| Formula | Space group | System | Method | Remark | Result |
|---|---|---|---|---|---|
| tin disulfide | R-3m | substitutional niobium impurity at the tin site (NbSn), Wyckoff position 6c at (0, 0, 0.44) | DD-RSH-CAM | - | ε(+/0) − Ev 1.24 eV; Ec − ε(+/0) 1.41 eV |
| indium gallium zinc oxide | R3m | substitutional germanium impurity at the zinc site (GeZn) | r²SCAN with HSE06 band edges | further charges may be stable | ε(2+/+) − Ev 2.90 eV; Ec − ε(2+/+) 0.11 eV; Ec − ε(+/0) 0.03 eV |
| monoclinic zirconia | - | carbon–vacancy defect pair (CO–VO) | DFT (r2SCAN) | - | ε(0/-) − Ev 3.59 eV; ε(-/2-) − Ev 4.00 eV |
| beta-silicon nitride | - | oxygen–silicon defect pair (ON–SiN) | hybrid DFT (HSE06) | - | ε(2+/0) − Ev 2.53 eV; Ec − ε(2+/0) 3.25 eV; ε(0/-) − Ev 3.94 eV; Ec − ε(0/-) 1.83 eV; ε(-/2-) − Ev 4.33 eV; Ec − ε(-/2-) 1.44 eV |